crystal  space group  method  unit cell volume (hexagonal axes) [Å³]  number of formula units Z
AsPS3  R3m  r2SCAN+rVV10  288.2  3